Simulation summary

| Formula | Symmetry | Method | Result |
|---|---|---|---|
| Fe₂Rh₃ | I4/mmm | r2SCAN | interband part of Im ε(ω) at a photon energy of 3 eV 22; interband part of Im ε(ω) at a photon energy of 5 eV 6.4 |
| (1 0 1̄) Sr₂SiTe₂Se₂ surface | P2₁/m | r2SCAN | valence band maximum below the vacuum level 4.36 eV |